Calculated properties

According to r2SCAN+rVV10 with HSE06 band edges, a S antisite on the Cd site in orthorhombic Cd3TeS2 [No. 43] (Wyckoff 16b, (x, y, z) = (0.02, 0.08, 0.51)) (remark: further charges may be stable) has a 300 K emission peak width (FWHM) for capture of a VBM hole by the -1 charge state of 0.44 eV. At the r2SCAN with HSE06 band edges level, a P antisite on the Si site in tetragonal cadmium silicon diphosphide (CdSiP2) [No. 122] shows a 300 K emission peak width (FWHM) for capture of a VBM hole by the 0 charge state of 0.33 eV. At the HSE06 level, Al substituting for Si in low quartz (silicon(IV) oxide) (remark: further charges may be stable) shows a luminescence band width at 300 K for capture of an electron by the defect with charge 0 of 0.84 eV. According to r2SCAN+rVV10 with HSE06 band edges, a Te self-interstitial in 3R-molybdenum(IV) telluride (remark: further charges may be stable) has a luminescence band width at 300 K for capture of an electron by the defect with charge +2 of 0.28 eV. At the r2SCAN with HSE06 band edges level, a Sr self-interstitial in monoclinic strontium metaniobate (remark: further charges may be stable) shows a 300 K emission peak width (FWHM) for capture of a VBM hole by the +1 charge state of 0.65 eV. At the r2SCAN+rVV10 with HSE06 band edges level, F substituting for O in orthorhombic Au2O(SeO3)2 [No. 32] (2a site at (0, 0, 0.69)) (remark: further charges may be stable) shows a 300 K emission peak width (FWHM) for capture of a VBM hole by the 0 charge state of 0.49 eV. According to r2SCAN+rVV10 with HSE06 band edges, N substituting for Si in tetragonal Al2SiTe [No. 122] (remark: further charges may be stable) has a 300 K emission peak width (FWHM) for capture of a VBM hole by the -1 charge state of 0.37 eV. According to r2SCAN+rVV10 with HSE06 band edges, a missing Te atom in orthorhombic ordered Sr0.25Ca0.75Te [No. 65] (Wyckoff position 4i (0, 0.25, 0)) (remark: further charges may be stable) has a luminescence band width at 300 K for capture of an electron by the defect with charge +2 of 0.33 eV. According to r2SCAN with HSE06 band edges, a missing F atom in monoclinic CaInF5 (calcium indium fluoride) [No. 15] (Wyck. 8f, x/a = 0.24, y/b = 0.03, z/c = 0.63) (remark: further charges may be stable) has a 300 K emission peak width (FWHM) for capture of a VBM hole by the 0 charge state of 0.90 eV. According to r2SCAN with HSE06 band edges, Zr substituting for Tm in trigonal TmAcWO6 (thulium actinium tungsten oxide) [No. 149] (remark: further charges may be stable) has a 300 K emission peak width (FWHM) for capture of a VBM hole by the 0 charge state of 0.70 eV. At the r2SCAN with HSE06 band edges level, C substituting for P in tetragonal ordered MgSn0.5Si0.5P2 [No. 82] shows a luminescence band width at 300 K for capture of an electron by the defect with charge 0 of 0.22 eV. At the r2SCAN with HSE06 band edges level, Al substituting for Zn in rhombohedral YZnPO [No. 166] shows a 300 K emission peak width (FWHM) for capture of a VBM hole by the 0 charge state of 0.46 eV. At the HSE06 level, F on O's site in B-Nb2O5 [C2/c] (site 8f at 0.11 0.45 0.97) (remark: further charges may be stable) shows a 300 K emission peak width (FWHM) for capture of a VBM hole by the 0 charge state of 0.66 eV. At the r2SCAN with HSE06 band edges level, F substituting for O in monoclinic dilithium peroxide (Li2O2) [No. 12] (remark: further charges may be stable) shows a luminescence band width at 300 K for capture of an electron by the defect with charge 0 of 0.71 eV. At the r2SCAN+rVV10 with HSE06 band edges level, N substituting for Se in monoclinic Sb4(P2Se6)3 [No. 14] (4e site (0.13, 0.15, 0.06)) (remark: further charges may be stable) shows a luminescence band width at 300 K for capture of an electron by the defect with charge 0 of 0.38 eV. At the r2SCAN+rVV10 with HSE06 band edges level, a missing S atom in monoclinic Ag2CdSnSe3S [No. 8] (remark: further charges may be stable) shows a 300 K emission peak width (FWHM) for capture of a VBM hole by the +1 charge state of 0.22 eV. According to r2SCAN with HSE06 band edges, S vacancy in La3ZnAlS7 [P63] (site 6c at 0.1 0.58 0.27) (remark: further charges may be stable) has a 300 K emission peak width (FWHM) for capture of a VBM hole by the 0 charge state of 0.51 eV. According to r2SCAN with HSE06 band edges, an O self-interstitial in triclinic Ag2CuAsO4 [No. 1] (remark: further charges may be stable) has a 300 K emission peak width (FWHM) for capture of a VBM hole by the -1 charge state of 0.26 eV. According to r2SCAN with HSE06 band edges, O substituting for Te in marcasite-type osmium ditelluride (remark: further charges may be stable) has a 300 K emission peak width (FWHM) for capture of a VBM hole by the -1 charge state of 0.37 eV. According to r2SCAN with HSE06 band edges, O substituting for F in rutile magnesium difluoride has a 300 K emission peak width (FWHM) for capture of a VBM hole by the -1 charge state of 0.85 eV. According to r2SCAN with HSE06 band edges, a Ti self-interstitial in hexagonal barium metatitanate [No. 194] (remark: further charges may be stable; The perfect crystal gains by a distortion that a defect or a carrier set off in another calculation, so it is probably unstable at 0 K, and these numbers are for the undistorted form) has a 300 K emission peak width (FWHM) for capture of a VBM hole by the +3 charge state of 0.51 eV. At the r2SCAN+rVV10 with HSE06 band edges level, Te vacancy in rock-salt PbTe [Fm-3m] (remark: further charges may be stable) shows a 300 K emission peak width (FWHM) for capture of a VBM hole by the 0 charge state of 0.27 eV. According to r2SCAN+rVV10 with HSE06 band edges, Pb substituting for Tl in rhombohedral TlDySe2 (thallium dysprosium selenide) [No. 166] (remark: further charges may be stable) has a 300 K emission peak width (FWHM) for capture of a VBM hole by the 0 charge state of 0.42 eV. According to r2SCAN with HSE06 band edges, N substituting for O in monoclinic calcium metavanadate (CaV2O6) [No. 12] (Wyckoff position 4i (0.25, 0, 0.4)) (remark: further charges may be stable) has a 300 K emission peak width (FWHM) for capture of a VBM hole by the -1 charge state of 0.60 eV. According to r2SCAN with HSE06 band edges, C substituting for N in monoclinic ordered Ga0.75Al0.25N [No. 6] (1a site at (0.88, 0, 0.67)) has a luminescence band width at 300 K for capture of an electron by the defect with charge 0 of 0.39 eV. According to r2SCAN+rVV10 with HSE06 band edges, a H interstitial in orthorhombic SrLaAgSe2S [No. 63] has a luminescence band width at 300 K for capture of an electron by the defect with charge 0 of 0.44 eV. According to r2SCAN with HSE06 band edges, a B antisite on the Si site in trigonal LaSiBO5 [No. 144] has a luminescence band width at 300 K for capture of an electron by the defect with charge 0 of 0.83 eV. According to r2SCAN with HSE06 band edges, Si substituting for vanadium in orthorhombic AgMgVO4 (silver magnesium vanadium oxide) [No. 62] (remark: further charges may be stable) has a luminescence band width at 300 K for capture of an electron by the defect with charge 0 of 0.55 eV. According to HSE06, a Fe interstitial in alpha-aluminum(III) oxide [No. 167] has a luminescence band width at 300 K for capture of an electron by the defect with charge +3 of 0.81 eV. At the r2SCAN with HSE06 band edges level, Ta substituting for Zr in rhombohedral rubidium zirconium phosphate (RbZr2(PO4)3) [No. 167] shows a 300 K emission peak width (FWHM) for capture of a VBM hole by the 0 charge state of 0.84 eV. According to r2SCAN with HSE06 band edges, Ni substituting for Ca in monoclinic CaBi2O4 (calcium bismuth oxide) [No. 15] (Wyck. 8f, x/a = 0.21, y/b = 0.21, z/c = 0.34) has a luminescence band width at 300 K for capture of an electron by the defect with charge +1 of 0.59 eV. According to r2SCAN+rVV10 with HSE06 band edges, a Te antisite on the Hg site in tetragonal ordered Mg0.5Hg0.5Te [No. 122] (remark: further charges may be stable) has a luminescence band width at 300 K for capture of an electron by the defect with charge +1 of 0.37 eV.